DFT results

At the DFT-r2SCAN level, Co4AlS8 in F-43m shows a unscreened plasma energy of free electrons of 1.08 eV, a lowest plasmon of 21.76 eV, a sunlight absorbed by an opaque piece of 62 %, a daylight through a 10 nm film of 30 % and a mean interband ε2 from 800 to 2500 nm of 4.8.
At the r2SCAN+rVV10 level, C18H10F8N2O2 in C2/c shows a mean Bader basin volume (C) of 8.2 Å³, a mean Bader basin volume (H) of 5.9 Å³, a mean Bader basin volume (O) of 17.0 Å³, a mean Bader basin volume (N) of 11.1 Å³ and a mean Bader basin volume (F) of 15.4 Å³.
According to DFT-r2SCAN, Sr₃(BO₃)₂ in #12 has a field gradient Vzz (B) of 2.68 ×10²¹ V/m², a field gradient's asymmetry (B) of 0.12, a quadrupole coupling size (B) of 2.63 MHz and a highest NQR line (B) of 1.32 MHz.
At the DFT-r2SCAN level, YOH in R-3m shows an energy of formation of -2.5 eV/atom.
At the DFT-r2SCAN level, Zr9Co2P4 in P4/mbm shows an electrons per atom (filled shells, Zr 4d) of 3.1, a band centre from the Fermi level (filled shells, Zr 4d) of -1.95 eV, an electrons per atom (filled shells, Co 3d) of 7.8, a band centre from the Fermi level (filled shells, Co 3d) of -2.31 eV, an electrons per atom (filled shells, P 3p) of 3.8 and a band centre from the Fermi level (filled shells, P 3p) of -4.19 eV.
According to r2SCAN+U and HSE06, BaFe2(PO4)2 in P1 has a strongest infrared line of 1088 cm-1, a strongest infrared line's intensity of 1513 km/mol, a total infrared intensity of 8572 km/mol and a highest polar longitudinal frequency of 1171 cm-1.
According to DFT-HSE06, Rb3Cl2F in Immm has a computed least direct gap of 6.31 eV and a computed band gap with spin-orbit coupling of 6.28 eV.
According to a photodiode's simulation (drift-diffusion, with HSE06's gap and AMSET on r2SCAN's bands), SbAsSe₃ in #62 has a photodiode bandwidth of 5.05 GHz, a bandwidth-efficiency product of 5.05 GHz and a saturation current density of 5821.7 A/cm².
According to DFT-r2SCAN, ScRh6P4 in P-6 has a wavelength (dip in reflectance) of 610 nm and a reflectance (dip in reflectance) of 48 %.
According to r2SCAN+rVV10, Cs₄Cu₂BiAs in #38 has a distance to the next valence band of 0.06 eV.
At the vdW-DF-C09 level, cubic antiperovskite Sr3SiO in Pm-3m shows a lowest optical phonon at the zone centre (negative if imaginary) of 73.27 cm⁻¹.
According to r2SCAN+rVV10, Cs₂NaVS₄ in #11 has a nearest neighbours (V–S) of 2.13 Å, a nearest neighbours (Na–S) of 2.72 Å and a nearest neighbours (Cs–S) of 3.47 Å.
At the r2SCAN+SOC level, W4CuAgGa2 in Pm (+3% biaxial strain in the (001) plane) shows a density of states within about 0.2 eV of the Fermi level of 0.400 states/eV per atom.
According to DFT-r2SCAN, SrPdSn2Si in I4mm has a permittivity at 633 nm (ε1) of 7.1 and a permittivity at 633 nm (ε2) of 19.
According to DFT-r2SCAN, GdMgNi₄ in #216 has a mean Bader charge (Gd) of 1.30 e, a mean Bader charge (Mg) of 1.53 e and a mean Bader charge (Ni) of -0.71 e.
According to r2SCAN+D4, ZrTe₅ in #63 (remark: only rough, in a semimetal) has a ratio of the second-greatest to the greatest of the three principal plasma energies of 0.58.
At the DFT-r2SCAN level, Y3ZnGa in Cmcm shows a field gradient Vzz (Ga) of -1.02 ×10²¹ V/m², a quadrupole coupling size (Ga) of 4.20 MHz and a highest NQR line (Ga) of 2.10 MHz.
At the DFT-r2SCAN level, MgTiMoO₆ in #102 shows an energy of formation of -2.7 eV/atom.
At the MN12-SX level, Cd₃Be₂Se₄Te in #160 (+3% uniaxial strain along [0001]) shows a computed band gap of 0.6 eV.
At the r2SCAN+rVV10 level, YMo₆Te₈ in #148 shows a unscreened plasma energy of free electrons of 1.31 eV, a least unscreened plasma energy over polarisations of 1.16 eV, a lowest plasmon of 19.57 eV, a sunlight absorbed by an opaque piece of 57 %, a daylight through a 10 nm film of 25 % and a width of hyperbolic range of 0.00 eV.
According to DFT-r2SCAN, LiSrZnF₆ in #149 (+0.75% biaxial strain in the (0001) plane) has a lowest optical phonon at the zone centre (negative if imaginary) of 76.42 cm⁻¹.
According to r2SCAN+rVV10, Ba4TeSeAt2 in P2/m has a volume of 42 Å³/atom.
At the r2SCAN+rVV10 level, V₂PTe₂ in #166 shows a barrier to sliding of 2.40 meV/Å² and a barrier to sliding, at the harder gap if there are two of 2.40 meV/Å².
At the DFT-r2SCAN level, Na₃Ag(CO₃)₂ in #12 shows an electron density of states mass of 0.73 m_e, an effective density of conduction states at 300 K of 1.6e+19 per cm³, a distance to the next conduction band of 2.08 eV, a hole mass of 1.7 m_e, a hole density of states mass of 6.3 m_e and an effective density of valence states at 300 K of 4e+20 per cm³.